r2SCAN predicts that tetragonal Sc3Zr2Ag (P4/mmm) has a ħω_p (intraband, unscreened) of 3.36 eV, an unscreened plasma energy (minimum over polarisation directions) of 2.75 eV, a lowest plasmon frequency of 13.75 eV, a negative of the ratio of the real to the imaginary part of the permittivity at 633 nm of 0.23, an opaque-surface solar absorptance α_sol of 39 % and a visible light transmittance of a 10 nm film of 27 %.

r2SCAN+U gives the (1 0 1) surface of triclinic Cu3Mn2F12·12H2O (P-1) (top layer 4 H, then 2 F and, on the other side, top layer FH2O, then O) a mean surface energy γ of 0.39 J/m², an offset of the empty surface band minimum below the bulk CBM of 0.80 eV and a mean direction-averaged surface stress (tensile positive) of 0.6 N/m.